Calculated properties

When ScPbF$_7$ (P$\bar{1}$) is calculated with HSE06 hybrid DFT, the calculated E$_g$ is 4.8 eV.